Computed values

In2AlGaO6 [Cm] by PBE → conventional cell volume (20 atoms) 244.7 Å³
In3Al2SbTe6 [C2/m, monoclinic] by PBEsol → unit-cell volume (24 atoms) 684.3 Å³
Fe2Ni2Ir [P63/mmc, hexagonal] by r2SCAN → unit cell volume (Z = 2) 121.9 Å³
Cu2GeSe2S [Imm2, orthorhombic] by r2SCAN → unit-cell volume (Z = 2) 245.4 Å³, volume per atom 20.45 Å³
NaBrI6 [R-3m] by PET-OMat-S (machine-learned potential) → cell volume V (hexagonal axes) 1175 Å³, number of formula units Z 3
WZrSe4 [P3m1, trigonal] by GFN1-xTB (tight binding) (remark: doubtful: it relaxed to a cell whose proportions differ from the given one's by over 8%) → unit cell volume 129.5 Å³, number of formula units Z 1
AlBNP [R3m] by vdW-DF2 → unit cell volume (hexagonal axes) 147.4 Å³, number of formula units Z 3, volume per atom 12.28 Å³
Ba9SrTi10O30 [P4, tetragonal] by PBE → volume of the conventional unit cell 662.5 Å³, number of formula units Z 1
InSeBr [P63mc, hexagonal] by HSE06+D3 → conventional cell volume 174.1 Å³, number of atoms in the cell 6, volume per atom 29.01 Å³
SrMgCu2Ga2 [P-3m1, trigonal] by PET-OMAD-S (machine-learned potential) → conventional cell volume 114.8 Å³, number of atoms in the cell 6, volume per atom 19.13 Å³
BaAl2Ge [Amm2, orthorhombic] by r2SCAN → unit cell volume (16 atoms) 397.9 Å³
Ni5SnSe2 [I4/mmm, tetragonal] by r2SCAN → volume of the unit cell 252.6 Å³, number of atoms in the cell 16
Ti4C3O [Cmmm, orthorhombic] by PBEsol → volume of the unit cell (16 atoms) 156.7 Å³
V4Pd [Fmmm, orthorhombic] by HSE06 → unit cell volume (20 atoms) 267.9 Å³
MgCd2O3 [Cmc21, orthorhombic] by HSE06 → unit cell volume (24 atoms) 350.4 Å³, volume per atom 14.60 Å³
GdRh2Si2 [I4/mmm, tetragonal] by vdW-DF2 → unit-cell volume (Z = 2) 178.7 Å³
Zr5Mo [P4/mmm, tetragonal] by r2SCAN → cell volume 130.8 Å³, number of formula units Z 1, volume per atom 21.81 Å³
Ba2Sr3Pd [C2/m, monoclinic] by HISS → unit cell volume (12 atoms) 630.7 Å³
ScMgCu4 [F-43m, cubic] by r2SCAN → cell volume V 343.2 Å³, number of formula units Z 4
AgZnMo2F16 [I4/m, tetragonal] by r2SCAN+U → unit cell volume (Z = 2) 732.0 Å³
chrysoberyl (BeAl2O4) by PBEsol → cell volume 229.6 Å³, number of atoms in the cell 28
Ta3Hf2C5 [C2/m] by SevenNet-0 (machine-learned potential) → unit cell volume 233.5 Å³, number of formula units Z 2
Mg2BN2Cl [C2/c, monoclinic] by MACE-MPA-0 (machine-learned potential) → unit-cell volume (Z = 4) 370.2 Å³
MgZn3O4 [Pm, monoclinic] by MACE-MPA-0 (machine-learned potential) → unit cell volume 98.69 Å³, number of formula units Z 1